Computed values

Compound	Symmetry	Method	Result
BeGeCl₄	P2₁/m, monoclinic	vdW-DF-cx	cell volume V (12 atoms) 291.6 Å³
Sc₂GaInO₆	Cm, monoclinic	DFT (PBE)	cell volume V 250.5 Å³; number of formula units Z 2